{"compound": "GeSi7O16", "space_group": "P3121", "method": "r2SCAN", "single-crystal elastic constant C11 [GPa]": 81.4, "single-crystal elastic constant C12 [GPa]": 14.6, "single-crystal elastic constant C13 [GPa]": 16.5, "single-crystal elastic constant C33 [GPa]": 108, "single-crystal elastic constant C44 [GPa]": 56.4, "single-crystal elastic constant C14 [GPa]": 15.0}
{"compound": "ScZr₂B₆", "space_group": "P6/mmm", "method": "r2SCAN", "single-crystal elastic constant C11 [GPa]": 563, "single-crystal elastic constant C12 [GPa]": 48.7, "single-crystal elastic constant C13 [GPa]": 100, "single-crystal elastic constant C33 [GPa]": 434, "single-crystal elastic constant C44 [GPa]": 239}
{"compound": "BiMnO₄", "space_group": "I4₁md", "method": "r²SCAN+U", "single-crystal elastic constant C11 [GPa]": 272, "single-crystal elastic constant C12 [GPa]": 19.3, "single-crystal elastic constant C13 [GPa]": 125, "single-crystal elastic constant C33 [GPa]": 352, "single-crystal elastic constant C44 [GPa]": 66.2, "single-crystal elastic constant C66 [GPa]": 23.5}
{"compound": "Sc₂FeRu₃", "space_group": "R3̄m", "method": "r2SCAN", "single-crystal elastic constant C11 [GPa]": 264, "single-crystal elastic constant C12 [GPa]": 168, "single-crystal elastic constant C13 [GPa]": 117, "single-crystal elastic constant C33 [GPa]": 274, "single-crystal elastic constant C44 [GPa]": 50.8, "single-crystal elastic constant C14 [GPa]": 12.6}